First-principles data

Na3LiF4 (Pm-3m) was studied in PET-MAD-S 1.6 (machine-learned potential), where its unit cell volume equals 90.91 Å³ and its number of formula units Z equals 1. Within DFT-PBEsol, CdPbS2 (R-3m, #166) is found to have a volume of the conventional unit cell (hexagonal axes, Z = 3) of 270.8 Å³ and a volume per atom of 22.57 Å³. SnTeSe4 (C2/m) was studied in optB88-vdW, where its volume of the unit cell equals 335.4 Å³ and its number of formula units Z equals 2. Within MACE-MPA-0 (machine-learned potential), AlGa2B2As5 (Cm, #8) is found to have a unit cell volume (20 atoms) of 388.7 Å³ and a volume per atom of 19.44 Å³. Mg2ZnAl (P1) was studied in MACE-MPA-0 (machine-learned potential), where its cell volume V equals 304.6 Å³, its number of atoms in the cell equals 16 and its volume per atom equals 19.04 Å³. Na3PuO4 (Cmmm) was studied in DFT-r2SCAN, where its unit cell volume equals 213.0 Å³, its number of formula units Z equals 2 and its volume per atom equals 13.31 Å³. Within PET-OMat-S (machine-learned potential), Ni6Pt4CoFe (Immm, #71) is found to have a unit cell volume of 303.4 Å³ and a number of formula units Z of 2. zinc-blende SnGe was studied in WC, where its unit cell volume equals 228.4 Å³ and its number of formula units Z equals 4. Within DFT-PBEsol, V2TiC3 (P21/m, #11) is found to have a volume of the conventional unit cell (12 atoms) of 109.0 Å³. Na2MoTcO6 (I4/m) was studied in DFT-r2SCAN, where its unit cell volume (Z = 2) equals 225.2 Å³. Cu2TiS3 (Cmc21) was studied in DFT-r2SCAN, where its cell volume (Z = 4) equals 445.4 Å³. Sr2BaTe3 (C2/c, #15) was studied in r2SCAN+D3(BJ)+SOC, where its volume of the unit cell (Z = 4) equals 937.7 Å³.